Computed values

formula & space group & method & result \\
\hline
NaAgXeO2 & I41/amd & r2SCAN meta-GGA & unit cell volume 1014 Å³; number of formula units Z 8 \\
Mg$_{2}$Ni & Fm$\bar{3}$m & EAM (force field) & conventional cell volume (12 atoms) 265.8 Å³ \\
BaCaPd$_{8}$B$_{2}$ & P6/mmm & r2SCAN meta-GGA & conventional cell volume 199.8 Å³; number of formula units Z 1 \\
CoPtNi2 & P4/mmm & EAM (force field) & unit cell volume 46.32 Å³; number of formula units Z 1; volume per atom 11.58 Å³ \\
α-tantalum & - & optB88-vdW & unit cell volume 36.36 Å³; number of atoms in the cell 2 \\
BaZn$_{2}$Si & R3m & HSEsol & volume of the conventional unit cell (hexagonal axes) 282.0 Å³; number of formula units Z 3 \\
LuPd & Cmcm & DFT (PBEsol) & volume of the conventional unit cell 162.5 Å³; number of atoms in the cell 8 \\
thorium monoantimonide (ThSb) & Fm$\bar{3}$m & DFT (PBE) & unit cell volume 258.5 Å³; number of formula units Z 4 \\
Ni$_{2}$AuSn & Fm$\bar{3}$m & rSCAN & unit cell volume 230.5 Å³; number of atoms in the cell 16 \\
L10 NiCu & P4/mmm & DFT-LDA & unit cell volume 20.79 Å³; number of formula units Z 1 \\
triclinic cerium pentaphosphate & - & r2SCAN+U & volume of the conventional unit cell 549.6 Å³; number of formula units Z 2 \\
HfNbSi$_{4}$C$_{6}$ & Cm & HSE06 hybrid DFT & cell volume V 281.0 Å³; number of atoms in the cell 24 \\